DFT results

Calculations on monoclinic MoRbBr₆ (C2/c, No. 15) with r2SCAN+U+rVV10 yield an effective density of valence states at 300 K of 1.3e+20 per cm³, a distance to the next valence band of its spin of 0.00 eV and a distance to the valence top of the other spin of 0.14 eV.

With r²SCAN, we obtain for cubic BiLuBa₂O₆ (Fm3̄m, No. 225) (remark: doubtful: two programs disagree under PBEsol; without LO-TO splitting) a highest zone-center phonon of 706 cm-1.

Calculations on CsLiRe2O8 (P-3m1) with r2SCAN shifted to the HSE06 gap yield an onset of direct absorption at 1 per μm of 5.92 eV, a calculated onset above band gap of 0.10 eV, an onset of direct absorption at 10 per μm of 6.00 eV, a direct absorption at 589 nm of 0.00 per μm and an efficiency of an ideal solar cell 0.5 μm thick by direct absorption of 0.0 %.

Calculations on monoclinic TiHfSSe₃ (Pm, No. 6) with rev-vdW-DF2 yield a volume of 22.5 Å³/atom.

With r²SCAN, we obtain for C14 Zn₂Ti (P6₃/mmc, No. 194) a magnetic moment of 0.46 μB/atom.

Calculations on As2TeSe2 (C2/m) with HSE06 yield a calculated least direct gap of 0.94 eV and a calculated band gap with spin-orbit coupling of 0.70 eV. In the lab, As2TeSe2 (amorphous) shows an optical gap of 1.01 eV (optical absorption edge).

Calculations on tetragonal GaInZnTe₄ (I4̄, No. 82) with r2SCAN+rVV10 and r2SCAN yield a strongest Raman line of 105 cm-1, a strongest Raman line percent of area of 53, a strongest Raman line efficiency of 14000 ×10⁻⁹ per cm per sr, a total Raman efficiency of 27000 ×10⁻⁹ per cm per sr and a mean electronic permittivity of 9.03.

With r²SCAN, we obtain for monoclinic TiMgSiO₅ (Cc, No. 9) (remark: signs depend on the cell's orientation) a Pockels coefficient (r23) of -8.80 pm/V, a Pockels coefficient (r21) of 1.73 pm/V, a Pockels coefficient (r42) of -1.50 pm/V and a Pockels coefficient (r62) of -0.38 pm/V.

With r2SCAN+rVV10, we obtain for rhombohedral SnLa₂Te (R3̄m, No. 166) a sunlight absorbed by an opaque piece of 61 %, a daylight through a 10 nm film of 39 %, a width of hyperbolic range of 0.00 eV and a mean interband ε2 from 800 to 2500 nm of 15.

With HSE06, we obtain for tetragonal BiBa₄As₂ (I4̄2d, No. 122) a calculated band gap of 0.00 eV.

With r²SCAN, we obtain for orthorhombic Zn₄Mg₃Ca₂ (Cmce, No. 64) a unscreened plasma energy of free electrons of 4.22 eV, a least unscreened plasma energy over polarisations of 3.92 eV, a lowest plasmon of 11.24 eV, a plasmonic quality −ε1/ε2 at 633 nm of 1.2, a sunlight absorbed by an opaque piece of 25 % and a daylight through a 10 nm film of 30 %.

Calculations on tetragonal Ga₄Zn₃IrCa₂ (P4̄m2, No. 115) with r²SCAN yield a permittivity at 633 nm (ε1) of -14 and a permittivity at 633 nm (ε2) of 16.

With r²SCAN, we obtain for hexagonal Al₃Pd₂IrHf₃ (P6̄2m, No. 189) an electrons per atom (filled shells, Al 3p) of 2.4 and a band centre from the Fermi level (filled shells, Al 3p) of -3.20 eV.

Calculations on tetragonal Ga₄Mn₅V (P4/mmm, No. 123) with r²SCAN yield a shear modulus of 43.0 GPa, a Young's modulus of 110 GPa, a Poisson ratio of 0.28, a density of 7.03 g/cm³, a hydrostatic bulk modulus of 82.7 GPa and a universal anisotropy index of 2.1.

Calculations on Ta2NiRuSn2 (I-42d) with HSE06 with spin–orbit coupling yield a undoped conductivity over relaxation time (a, 300 K) of 6.2e-06 ×10¹⁸ per Ω m s, a undoped conductivity over relaxation time (a, 600 K) of 0.010 ×10¹⁸ per Ω m s, a undoped conductivity over relaxation time (a, 900 K) of 0.18 ×10¹⁸ per Ω m s, a undoped conductivity over relaxation time (c, 300 K) of 4.1e-06 ×10¹⁸ per Ω m s, a undoped conductivity over relaxation time (c, 600 K) of 0.0059 ×10¹⁸ per Ω m s and a undoped conductivity over relaxation time (c, 900 K) of 0.090 ×10¹⁸ per Ω m s.

Calculations on TiNb2In (P4/mmm) with r²SCAN yield an interband ε2 (3 eV) of 18 and an interband ε2 (5 eV) of 7.5.

Calculations on orthorhombic C₂₂H₁₄Br₂N₂ (Pnc2, No. 30) with r2SCAN+rVV10 yield an energy above hull of 289 meV/atom, a cohesive energy of 5.31 eV/atom and a density of 1.76 g/cm³.

Calculations on Lu2NS (P63/mmc) with r²SCAN yield a formation energy of -2.05 eV/atom.

With HSE06, we obtain for monoclinic C₁₈H₆Ag₂N₁₄ (P2₁/c, No. 14) a calculated least direct gap of 1.91 eV and a calculated band gap with spin-orbit coupling of 1.89 eV.

Calculations on AsP5 (Cm) with r2SCAN+rVV10 yield a bulk modulus of 32 GPa.

Calculations on the tetragonal GaPdBa₂O₂ (001) surface (P4/nmm, No. 129) with r²SCAN yield a surface energy of 0.47 J/m2.

With r²SCAN, we obtain for Ti3Co2Al (P4/mmm) a unscreened plasma energy of free electrons of 2.73 eV, a least unscreened plasma energy over polarisations of 2.49 eV, a lowest plasmon of 15.92 eV, a sunlight absorbed by an opaque piece of 46 %, a daylight through a 10 nm film of 19 % and a width of hyperbolic range of 0.00 eV.

With PBEsol on HSE06 bands with spin–orbit coupling, we obtain for trigonal CaSr₂Te₃ (P3̄m1, No. 164) an electron mobility at 300 K (mean over directions) of 70.02 cm²/(V s), an electron mobility at 300 K (in the basal plane) of 69.99 cm²/(V s), an electron mobility at 300 K (along c) of 70.08 cm²/(V s), a hole mobility at 300 K (mean over directions) of 52.06 cm²/(V s), a hole mobility at 300 K (in the basal plane) of 50.13 cm²/(V s) and a hole mobility at 300 K (along c) of 55.94 cm²/(V s).

With r2SCAN+rVV10, we obtain for monoclinic UCu₂Ba₂Se₅ (C2/m, No. 12) a mean Bader charge (Ba) of 1.44 e, a mean Bader charge (Cu) of 0.35 e, a mean Bader charge (U) of 1.91 e and a mean Bader charge (Se) of -1.10 e.